First-principles data

| formula | space group | functional | unit cell volume [Å³] | number of atoms in the cell |
|---|---|---|---|---|
| Cd2S4Sn | No. 82 | PET-OMAD-S (machine-learned potential) | 347.4 | 14 |
| C3H3KO3 | P21/c | r2SCAN+rVV10 | 481.6 | 40 |